DFT results

LiRuO2 [Pnnm] / PBEsol+DMFT at 600 K, paramagnetic / DMFT mass enhancement 1.4 / electronic specific heat coefficient γ per formula unit from dynamical mean-field theory 8.3 mJ/(mol K²) / maximum instantaneous local moment along a single axis (DMFT) 1.39 Bohr magnetons / DMFT long-time local moment along one axis in the paramagnetic state, maximum over sites 0.3 Bohr magnetons / DMFT gap in the paramagnetic phase 0.0 eV
ZrW3N4 [No. 221] / DFT-r2SCAN / lowest Γ-point phonon frequency excluding acoustic modes (imaginary reported as negative) -382.2 1/cm
CsGeI2Br [P4/mmm] / DFT-PBEsol / ΔE_f -1.08 eV per atom
Li3Mn2SnAs [P4/nmm] / DFT-r2SCAN / theoretical direct band gap 0.69 eV
ordered AlAs0.5Sb0.5 [No. 115], (001) in-plane biaxial strain of -2% / DFT-PBEsol / polycrystalline shear wave velocity 2.855 km/s / Debye temperature from elastic constants 322.6 K
Mo2AuGeC [P3m1] / DFT-PBE / theoretical bandgap energy 0.00 eV
V7Pd [No. 200] / DFT-PBE / theoretical bandgap energy 0.00 eV
BiSbSeTe2, two-dimensional structure, biaxial strain ε_∥ = +3% / DFT-PBEsol / harmonic mean of the directional hole effective masses 0.553 m0 / E_strained − E_unstrained 12.51 meV per atom / mean in-plane 2D stress (positive = tensile) 2.173 N/m
CdO [No. 225], +2.4% uniaxial strain parallel to [111] / PET-MAD-S 1.6 (machine-learned potential) / E_strained − E_unstrained 3.455 meV per atom / uniaxial normal stress (compression negative) 3.643 GPa
Pt2CuAl [P3m1] / PET-OMat-S (machine-learned potential) / bulk modulus K 173 GPa
InSe–GaSe alloy (20% GaSe) doped with Cd to 10^15 cm⁻³ and grown at 650 °C at anion share 0.6 / VASP (PBEsol with hybrid band edges) / log10 concentration at the solubility limit (at./cm³) 18.55 / chemical-potential supersaturation -0.832 eV
LaIrSi-type BaPtAs / r2SCAN, from the optical spectrum / plasma frequency of the conduction electrons 1.52 eV
GaGeSbTe4 [No. 82] / r2SCAN+rVV10 / theoretical bandgap energy 0.00 eV
CaAgP [No. 194] / r2SCAN+rVV10 / ΔE_f -0.85 eV per atom
LiCuO2 [C2/m], no spin / r2SCAN+U / theoretical bandgap energy 0.74 eV
NOCl [No. 62] / r2SCAN+D4 / ΔE_f -0.06 eV per atom